Calculations on nickel trichloride (NiCl3) in No. 148 with r2SCAN+rVV10 yield a mean atomic volume of 20 Å³ per atom.
Calculations on La3Si5 in P-62c with r2SCAN meta-GGA yield a magnetization M of 0.0 μB per atom.